Calculated properties

* orthorhombic TiRuNi3Si3 [Amm2, no. 38]: GGA-PBEsol cell volume V 189.8 Å³, number of formula units Z 2, volume per atom 11.86 Å³